formula	symmetry	theory	volume of the conventional unit cell [Å³]	number of formula units Z	volume per atom [Å³]
LiNaBi2Se4	P2/m	PET-OMat-S (machine-learned potential)	209.9	1	26.23